Computed values

TiAu₃ (Pm-3m)
functional: HSE06 hybrid DFT
remark: another spin order may be lower
magnetic moment: 2.34 μB/formula unit

Ra₂EuNbO₆ (Fm-3m)
functional: r2SCAN meta-GGA
net magnetic moment: 0.00 μB/formula unit

CrTi2VO8 (C2)
functional: r2SCAN meta-GGA
magnetic moment per formula unit: 0.00 μB

LuMnCo4 (P6/mmm)
functional: r2SCAN meta-GGA
net magnetic moment: 9.60 μB per formula unit

Ta4C2N (P63/mmc)
functional: r2SCAN+rVV10
total magnetic moment: 0.00 μB/formula unit

MnPt₂Pd₉ (P-3m1)
functional: DFT (PBE)
remark: doubtful; another spin order may be lower
magnetic moment: 5.09 μB per formula unit

Gd3HgN (Pm-3m)
functional: r2SCAN meta-GGA
total magnetic moment: 0.00 μB per formula unit

Mn₅O₈ (Pmn2₁)
functional: r2SCAN+U
total spin moment: 9.00 μB/formula unit

Fe₄Co₈In₃Ga (Pm-3m)
functional: r2SCAN meta-GGA
remark: another spin order may be lower
magnetic moment: 21.76 μB per formula unit

monoclinic BaBiO3 (C2/m)
functional: HSE06 hybrid DFT
total spin moment: 0.00 μB per formula unit

MnFe2Pd (I4/mmm)
functional: DFT (PBEsol)
remark: not the ground state
magnetic moment: 8.90 μB/formula unit

NaLi17O9 (Imm2)
functional: r2SCAN meta-GGA
magnetic moment per formula unit: 0.00 μB

Ga₂Te₃ (gallium sesquitelluride) (Imm2)
functional: r2SCAN meta-GGA
magnetic moment per formula unit: 0.00 μB

NiPO₄ (nickel(III) phosphate) (I4₁md)
functional: HSE06 hybrid DFT
remark: another spin order may be lower
magnetic moment per formula unit: 1.00 μB

TiMo₃Co₈ (P-4m2)
functional: SCAN
remark: another spin order may be lower
net moment: 12.46 μB/formula unit

Si₂OCl₂ (C2/m)
functional: r2SCAN+D4
total spin moment: 0.00 μB per formula unit

Al4GeTe (P4/nmm)
functional: r2SCAN+rVV10
magnetic moment: 0.00 μB per formula unit

fluorite-type platinum dialuminide
functional: r2SCAN meta-GGA
total spin moment: 0.00 μB per formula unit

VNiSi (F-43m)
functional: r2SCAN meta-GGA
remark: another spin order may be lower
total spin moment: 1.00 μB/formula unit

La₂RuON₂ (Imm2)
functional: DFT (PBE)
net moment: 0.00 μB/formula unit

Mn₂GaS₄ (Fd-3m)
functional: HSE06 hybrid DFT
remark: not the ground state
magnetic moment: 9.00 μB per formula unit

NaLi2F3 (P-62m)
functional: r2SCAN+rVV10
total magnetic moment: 0.00 μB/formula unit

Zr3Te2S4 (P3m1)
functional: rev-vdW-DF2
net moment: 0.00 μB/formula unit

FePd₇ (I4/mmm)
functional: r2SCAN meta-GGA
total magnetization per formula unit: 5.77 Bohr magnetons